[hybrid DFT (HSE06)] Sc2Se (P-3m1): sizes of the largest moments within atomic spheres (Sc) = 0.33 μB